Computed values

| formula | space group | case | theory | result |
|---|---|---|---|---|
| tetragonal Ni6In2C | P4/mmm | - | r2SCAN | ⟨V_Bader⟩(Ni) 11.6 Å³; ⟨V_Bader⟩(In) 14.9 Å³; ⟨V_Bader⟩(C) 8.0 Å³ |
| Cu2HgSiSe2S2 | Pmn21 | random alloy | r2SCAN | alloy formation energy relative to the end members 6.5 meV atom⁻¹; interaction parameter of mixing Ω_mix 0.052 eV per shared site; density 5.76 g/cm3; relative volume of mixing ΔV_mix/V_Vegard 0.0 % |
| orthorhombic Sr2ScBi2 | Ibam | - | HSE06 | magnitude of the largest Sc magnetic moment within atomic spheres 0.57 Bohr magnetons |
| monoclinic Tl2Hg2PaI6 | C2/m | - | r2SCAN+rVV10 shifted to the HSE06 gap | static index of refraction (electronic only) 2.15; electronic dielectric constant 4.61; n(589 nm) 2.24; static electronic birefringence 0.124; birefringence at 589 nm 0.145; optical absorption edge at 1 μm⁻¹ (direct transitions only) 3.56 eV |